{"formula": "BaSi(PO4)2", "sg": "C2/m", "case": "interstitial O, in the growth that favours it most", "xc": "r2SCAN with HSE06 band edges", "remark": "further charges may be stable", "energy of formation for net charge +2 with the electron chemical potential at the VBM [eV]": 2.97, "energy of formation for net charge +1 with the electron chemical potential at the VBM [eV]": 2.02, "energy of formation for net charge 0 with the electron chemical potential at the VBM [eV]": 3.30, "energy of formation for net charge -1 with the electron chemical potential at the VBM [eV]": 6.65, "energy of formation for net charge -2 with the electron chemical potential at the VBM [eV]": 9.98}
{"formula": "GdRu2P2", "sg": "I4/mmm, tetragonal", "xc": "r2SCAN", "bare plasma frequency ω_pl [eV]": 3.58, "r.m.s. Fermi speed [×10⁵ m/s]": 5.13, "figure of merit ρ_0λ [×10⁻¹⁶ Ω m²]": 21.2, "minimum plasma energy ħω_p [eV]": 3.31, "largest intraband plasma frequency [eV]": 4.08, "resistivity × MFP along the best axis [×10⁻¹⁶ Ω m²]": 17.2}
{"formula": "CuNiCoS4", "sg": "Imma, orthorhombic", "xc": "r2SCAN", "ε″ (interband, 3 eV)": 11, "ε″ (interband, 5 eV)": 5.2}
{"formula": "KYCuS3", "sg": "P21/m, monoclinic", "xc": "r2SCAN+rVV10", "N(E_F) [per eV per atom]": 0.54}